Calculated properties

With r²SCAN, we obtain for Mg2Cu4Al3 (No. 64) an energy above hull of 70 meV/atom, a cohesive energy of 3.48 eV/atom, a states at Fermi level of 0.35 per eV per atom, an unenhanced Sommerfeld coefficient of 7.38 mJ/(mol K²) and a density of 4.71 g/cm³.